1. ordered W1.5Mo3.5Ta (space group Immm): SG4 conventional cell volume 378.8 Å³, number of atoms in the cell 24
2. sodium carbonate (space group C2/m): PBE conventional cell volume 287.3 Å³, number of atoms in the cell 24, volume per atom 11.97 Å³
3. ordered ZnSe0.25S0.25Te0.5 (space group I-4): PET-MAD-S 1.6+D3(BJ) (machine-learned potential) conventional cell volume (16 atoms) 385.9 Å³
4. titanium aluminum carbide 312 (space group P63/mmc): PET-OMat-S (machine-learned potential) conventional cell volume (12 atoms) 153.2 Å³, volume per atom 12.77 Å³
5. AsBiSb2 (space group I-42d): PBEsol conventional cell volume 428.7 Å³, number of atoms in the cell 16, volume per atom 26.80 Å³
6. LuCoAl2 (space group Cmcm): r2SCAN conventional cell volume (16 atoms) 266.8 Å³
7. Ca2Pd2Sn (space group C2/c): r2SCAN conventional cell volume (Z = 4) 456.6 Å³, volume per atom 22.83 Å³
8. ZrGeSi4O12 (space group C2): rigid-ion Morse (force field) conventional cell volume 500.1 Å³, number of formula units Z 2
9. δ′-niobium nitride (space group P63/mmc): r2SCAN+SOC conventional cell volume (4 atoms) 42.62 Å³, volume per atom 10.65 Å³
10. AuLuS3Sr (space group Cmcm): MS0 conventional cell volume 533.8 Å³, number of formula units Z 4
11. cubic Pb2ScTaO6 (space group Fm-3m): LDA conventional cell volume (Z = 4) 515.5 Å³, volume per atom 12.89 Å³
12. Co8In (space group I4/mmm): r2SCAN conventional cell volume (18 atoms) 212.6 Å³